DFT results

When Pb3S2Se (C2/c) is calculated with HSE06, the unit cell volume (Z = 4) is 660.3 Å³ and the volume per atom is 27.51 Å³.
We ran r2SCAN+rVV10 on CrTeI (I4_1md, tetragonal) and found that its unit cell volume is 704.4 Å³, its number of atoms in the cell is 24 and its volume per atom is 29.35 Å³.
When ZrMoSe3Te (P3m1) is calculated with LDA, the unit cell volume (Z = 1) is 135.6 Å³ and the volume per atom is 22.61 Å³.
When Ce2ReN3 (Immm) is calculated with r2SCAN+rVV10, the unit cell volume (Z = 2) is 167.3 Å³ and the volume per atom is 13.94 Å³.
When MgSn3N4 (I4/mmm, tetragonal) is calculated with r2SCAN, the unit cell volume is 204.2 Å³ and the number of formula units Z is 2.
We ran MACE-MPA-0 (machine-learned potential) on CoNiB (Ima2) and found that its unit cell volume is 104.7 Å³ and its number of atoms in the cell is 12.
We ran r2SCAN+rVV10 on CsCuCl3 (P63) and found that its unit cell volume is 1198 Å³, its number of formula units Z is 6 and its volume per atom is 39.93 Å³.
We ran PBEsol on TaSbO5 (Pmc2_1, orthorhombic) and found that its unit cell volume (Z = 2) is 191.6 Å³.
We ran HSE06 on Mn2VO5 (Pnma, orthorhombic) and found that its unit cell volume is 390.7 Å³ and its number of formula units Z is 4.
When SrBi2S6 (P-31m, trigonal) is calculated with SevenNet-l3i5 (machine-learned potential), the unit cell volume is 255.8 Å³ and the number of formula units Z is 1.
When NH5FeP3O10 (C2/c, monoclinic) is calculated with r2SCAN+U, the unit cell volume is 888.0 Å³, the number of formula units Z is 4 and the volume per atom is 11.10 Å³.
When RhPt3 (P4/mmm) is calculated with r2SCAN, the unit cell volume (4 atoms) is 59.62 Å³ and the volume per atom is 14.90 Å³.
We ran GFN1-xTB (tight binding) on GaAl3As2PSb (Pm, monoclinic) and found that its unit cell volume (8 atoms) is 183.4 Å³.
When Hf2N2S (I4/mmm, tetragonal) is calculated with WC, the unit cell volume (Z = 2) is 197.4 Å³ and the volume per atom is 19.74 Å³.
When CdGeP2 (Amm2) is calculated with PBEsol, the unit cell volume (32 atoms) is 725.0 Å³.
When CdHg2Zn2Te5 (R3m, rhombohedral) is calculated with HSE06, the unit cell volume (hexagonal axes) is 982.7 Å³ and the number of formula units Z is 3.
When SrSi2 (strontium disilicide) (P6_3/mmc, hexagonal) is calculated with LDA, the unit cell volume (Z = 2) is 130.8 Å³.
We ran HSEsol on Ti5Au (P4/mmm) and found that its unit cell volume (Z = 1) is 100.1 Å³.
When Cd2Mn2SeTe3 (P3m1) is calculated with PBEsol, the unit cell volume (8 atoms) is 243.4 Å³ and the volume per atom is 30.42 Å³.
We ran PBE on LaNiZn (P-62m, hexagonal) and found that its unit cell volume is 181.4 Å³, its number of atoms in the cell is 9 and its volume per atom is 20.16 Å³.
We ran PBE on Mg5Au (R32, rhombohedral) and found that its unit cell volume (hexagonal axes, 18 atoms) is 366.8 Å³.
When PrVO4 (I41/amd) is calculated with PBE+U, the unit cell volume (Z = 4) is 366.2 Å³ and the volume per atom is 15.26 Å³.
When α-lithium metagallate is calculated with LDA, the unit cell volume (hexagonal axes, Z = 3) is 104.9 Å³.
When Sr4Sn2SbP3 (Cm, monoclinic) is calculated with HSE06, the unit cell volume is 586.2 Å³ and the number of atoms in the cell is 20.
We ran r2SCAN on In2CoF4 (I4/mmm, tetragonal) and found that its unit cell volume (14 atoms) is 231.4 Å³ and its volume per atom is 16.53 Å³.
When Cu2SnTe3 (Imm2, orthorhombic) is calculated with PET-OMAD-S (machine-learned potential), the unit cell volume (12 atoms) is 337.7 Å³.
When CsRbCa2As2 (P4mm, tetragonal) is calculated with LDA, the unit cell volume is 199.9 Å³ and the number of atoms in the cell is 6.
We ran PET-MAD-S 1.6 (machine-learned potential) on hexagonal zinc telluride (P6_3mc, hexagonal) and found that its unit cell volume (Z = 2) is 114.1 Å³.
When CIF3 (iodotrifluoromethane) (Cmce, orthorhombic) is calculated with r2SCAN+rVV10, the unit cell volume is 782.8 Å³, the number of atoms in the cell is 40 and the volume per atom is 19.57 Å³.
We ran PBE on Ho2Co2In (Pbam, orthorhombic) and found that its unit cell volume (Z = 2) is 197.0 Å³.
When HfTaIr6B8 (P-6, hexagonal) is calculated with r2SCAN, the unit cell volume is 172.6 Å³ and the number of formula units Z is 1.
We ran HSE06 on NiAgIr6 (P4/mmm, tetragonal) and found that its unit cell volume (8 atoms) is 113.0 Å³.